Calculated properties

At the DFT-r2SCAN level, TbAu2Al2 (P4/nmm, no. 129) shows a volume of 19 Å³/atom.
According to DFT-HSE06, dolomite-type MgSn(BO3)2 has a calculated band gap of 5.8 eV.